Simulation summary

PET-MAD run on Ti5Re3Ru [I4mm], (110) surface finished: MLIP molecular adsorption energy of CH4 (MLIP-relaxed structures) = -0.29 eV